In experiments on ZrN (Fm-3m), the Sommerfeld coefficient is 2.66 mJ/(mol K²) (nearly stoichiometric composition).
Q: What does r2SCAN with the coupling to phonons give for ZrN (space group P63/mmc)?
A: The r2SCAN Sommerfeld coefficient is 0.50 mJ/(mol K²).

In the lab, WB (I41/amd) shows a Sommerfeld coefficient of 2.12 mJ/(mol K²).
Task: estimate the r2SCAN with the coupling to phonons result for orthorhombic WB.
Answer: r2SCAN Sommerfeld coefficient 2.98 mJ/(mol K²)